Sc₂SnO (space group Pnma)
functional: r²SCAN, with independent particles
Im(ñ) of the film at 248 nm: 1.93
film RI at 248 nm: 1.71

KBaPb₂Hf₂TiTaS₁₂ (space group P1̄)
functional: r²SCAN with the gap of HSE06, with independent particles
Im(ñ) of the film at 248 nm: 1.63
film RI at 248 nm: 2.73